Calculated properties

| formula | space group | case | method | result |
|---|---|---|---|---|
| Au3Zn on a Si(111) substrate | - | - | r2SCAN meta-GGA | interface energy E_int 0.53 J/m^2 |
| Fe15Si | Pm-3m | - | r2SCAN meta-GGA | Fe 3d PDOS per atom integrated over occupied states 6.8; occupied Fe 3d band center relative to the Fermi level -2.40 eV; Si 3p PDOS per atom integrated over occupied states 3.3; occupied Si 3p band center relative to the Fermi level -4.52 eV |
| ScPd6Cu5 | Cmmm | - | r2SCAN meta-GGA | free-carrier plasma energy without interband screening 4.64 eV; smallest principal Drude plasma energy ħω_p 4.20 eV; plasmonic FOM (−Re ε/Im ε) at 633 nm 0.22; opaque-surface solar absorptance α_sol 38 %; daylight transmission at 10 nm thickness 21 %; bandwidth of hyperbolic dispersion 0.00 eV |
| Sc2RuBi | P4/mmm | - | r2SCAN meta-GGA | plasma frequency ωp 4.80 eV; rms band velocity at the Fermi level 8.40 ×10⁵ m/s; electrical resistivity times electron MFP 19.8 ×10⁻¹⁶ Ω m²; ħω_p,min 3.08 eV; largest principal plasma frequency 5.46 eV; ρλ product along the best axis 16.5 ×10⁻¹⁶ Ω m² |
| AgZnNiF6 | C2/c | - | r²SCAN+U | one-dimensional rms displacement of Ag atoms at 298 K 0.089 Å; one-dimensional rms displacement of Zn atoms at 298 K 0.098 Å; one-dimensional rms displacement of Ni atoms at 298 K 0.091 Å; one-dimensional rms displacement of F atoms at 298 K 0.116 Å |
| Na2MnBr6 | P21/c | - | r²SCAN+U+rVV10 | n-type DOS effective mass 1.8 m0; conduction-band effective DOS at 300 K 6.1e+19 cm^-3; energy distance to the next-lowest conduction band with the same spin orientation 0.00 eV; absolute energy difference between the majority- and minority-spin conduction band edges 2.35 eV; valence-band hole effective mass 2.7 m0; hole density-of-states effective mass 2.6 m0 |
| La2Ru2SiGe | Imma | - | PET-OMAD-S (machine-learned potential) | isotropic shear modulus μ (Hill approximation) 34.01 GPa; modulus of elasticity (Hill average) 89.71 GPa; highest Gamma-point phonon wavenumber of the calculated cell 340.0 cm^-1; E_mix (ref. LaRuGe and LaRuSi, both P4/nmm) -0.541 meV per atom; polycrystalline Poisson's ratio ν (Hill average) 0.319; polycrystalline P-wave velocity 4.109 km/s |
| Rb5Fe3O6 | I-42d | - | r2SCAN meta-GGA | Curie temperature TC 447 K; molecular-field ordering temperature 1000 K; Weiss temperature -951 K; magnon energy bandwidth 162 meV; spin wave stiffness D 660 meV Å²; micromagnetic exchange constant 2.9 pJ/m |
| Ti2Ru3Sb2 | R3m | - | mTASK | computed band gap 0.8 eV |
| Ca2TiO4 | I4/mmm | - | r2SCAN meta-GGA | ε at σ_max in tension 10 %; σ_ideal (tension ∥ c) 6.83 GPa |
| Ca2AlTaO6 | P21/c | at 300 K | r2SCAN meta-GGA | a-axis κph within one 100 nm crystallite 4.6 W/mK; b-axis lattice thermal conductivity of a single 100 nm grain 4.4 W/mK; phonon thermal conductivity in the c direction inside one 100 nm grain 4.5 W/mK |
| NiAuO2 | R-3m | - | r²SCAN+U | mean atoms-in-molecules (AIM) charge on Ni 1.41 e; mean atoms-in-molecules (AIM) charge on Au 0.59 e; mean atoms-in-molecules (AIM) charge on O -1.00 e |
| 2H-silver aluminate | - | electrons as charge carriers | HSE06 + SOC | maximum power factor per unit relaxation time (PF/τ) at 300 K 4.2 ×10¹⁰ W/(m K² s); maximum power factor per unit relaxation time (PF/τ) at 600 K 12 ×10¹⁰ W/(m K² s); maximum power factor per unit relaxation time (PF/τ) at 900 K 20 ×10¹⁰ W/(m K² s) |
| LaTaGe | - | (100) surface slab, about 8 Å thick (on the ordered crystal's own axes), with Ce for the outermost La | HSE06 hybrid DFT | maximum site-projected spin moment 1.077 μB |
| MgLaCu2Zn2 | P-3m1 | on the lattice of MgLaAu2Zn2 | HSE06 hybrid DFT | lowest optical phonon frequency at Γ (imaginary shown as negative) 67.62 cm^-1 |
| I4/mmm Bi2O2Se(101) on Pnma SnS(100) | - | - | r²SCAN+rVV10 | work of separation W_sep 0.48 J/m^2; shortest film–substrate distance 2.21 Å |